When Zr₂AlN (No. 166) is calculated with MS-B86bl, the unit-cell volume (hexagonal axes, Z = 3) is 198.3 Å³ and the volume per atom is 16.52 Å³. When Sn2GeSe2S (Cm) is calculated with DFT-r2SCAN (remark: doubtful: it relaxed to a cell whose proportions differ from the given one's by over 8%), the unit-cell volume is 628.7 Å³, the number of atoms in the cell is 24 and the volume per atom is 26.20 Å³.